First-principles data

Within r2SCAN+U, Sr2NiSbO6 [I4/m] is found to have a calculated smallest direct band-gap energy E_g,dir of 0.79 eV.
Within at 0 K, r2SCAN, C1 Cd1 F1 K1 O3 [P6̄c2, no. 188] is found to have a maximum clamped Pockels coefficient r^S of 3.31 pm/V, a clamped (n³r)_max of 14.3 pm/V and a maximum clamped n³r/ε (ε along the applied field) of 1.63 pm/V.